DFT results

cubic Laves phase GdAl₂ by PBE -> conventional cell volume 495.6 Å³, number of formula units Z 8, volume per atom 20.65 Å³
Au₂CdPbS₂Se₂ (space group Fmm2, No. 42) by HSE06 -> conventional cell volume (Z = 4) 851.5 Å³, volume per atom 26.61 Å³
Hf₅Al₂C₃ (space group R-3m, No. 166) by MACE-MPA-0 (machine-learned potential) -> conventional cell volume (hexagonal axes) 474.1 Å³, number of formula units Z 3
SrZnAsF (space group P4/nmm, No. 129) by PET-OMAD-S (machine-learned potential) -> conventional cell volume (Z = 2) 149.2 Å³, volume per atom 18.65 Å³
CaSb₂S₃I₂ (space group C2/m, No. 12) by r2SCAN+rVV10 -> conventional cell volume 1011 Å³, number of atoms in the cell 32
K2PbO2 (space group P-1) by r2SCAN -> conventional cell volume (20 atoms) 450.0 Å³
CuZnV₂O₇ (space group C2, No. 5) by r2SCAN -> conventional cell volume 580.8 Å³, number of formula units Z 4
MnFe₇B₈ (space group Cm, No. 8) by PBEsol -> conventional cell volume (Z = 2) 249.0 Å³
TiV₃ (space group Fm-3m, No. 225) by r2SCAN+SOC -> conventional cell volume 226.0 Å³, number of formula units Z 4, volume per atom 14.12 Å³
Cd₄Sn₂STe₅ (space group P3m1, No. 156) by r2SCAN -> conventional cell volume (12 atoms) 336.2 Å³
EuCuP₂ (space group Pnma, No. 62) by PBE+U -> conventional cell volume (Z = 4) 309.4 Å³
SrZnOTe (space group P6₃mc, No. 186) by HSE06+D3 -> conventional cell volume 179.3 Å³, number of formula units Z 2, volume per atom 22.41 Å³
K₇LiPb₈O₁₂ (space group R3, No. 146) by r2SCAN -> conventional cell volume (hexagonal axes) 1737 Å³, number of atoms in the cell 84
Pt₂NiCu₃ (space group P-3m1, No. 164) by EAM (force field) -> conventional cell volume (Z = 1) 74.87 Å³
NiIn4 (space group Pm-3m) by PBEsol -> conventional cell volume 119.2 Å³, number of atoms in the cell 5
NaAgC₂ (space group P-6m2, No. 187) by LDA -> conventional cell volume (Z = 1) 80.82 Å³